## ordered Mg₁.₇₅Zn₀.₂₅Si (P4̄3m)
SevenNet-0 (machine-learned potential) results
volume of the conventional unit cell: 250.5 Å³
number of atoms in the cell: 12